DFT results

Br1 F1 Sn1 (Cmcm) / optB86b-vdW / unit cell volume 302.4 Å³ / number of formula units Z 4 / volume per atom 25.20 Å³